DFT results

compound	symmetry	functional	result
Mn₂KCl₆	I4̄2m, #121	r²SCAN+U	largest atomic moment 4.23 μB; magnetisation 0.46 T; size of the spin polarisation at Fermi level 100 %; lead of parallel spins over the best other order 42 meV per magnetic atom
MgCaK₂P₂	Ibam, #72	r²SCAN+rVV10	density 2.04 g/cm³; energy above competing phases 14 meV/atom; cohesive energy 3.04 eV/atom
NbTiN₂	R3̄m, #166	r2SCAN	width of the hyperbolic range of photon energy 0.00 eV; chroma C* 12; lightness L* 93; redness a* -3; yellowness b* 11; least plasma energy over polarisations 6.83 eV
α-Hf	-	PBE	resistivity times mean free path, ρλ (along c) 11.65 10⁻¹⁶ Ω m²